Calculated properties

[r²SCAN] ZnPd9V2 (P4/mmm): maximum ρλ over the transport axes = 32.4 ×10⁻¹⁶ Ω m²
[r²SCAN] ordered Pd2Sb0.5As0.5 (Cmc2_1): maximum ρλ over the transport axes = 24.8 ×10⁻¹⁶ Ω m²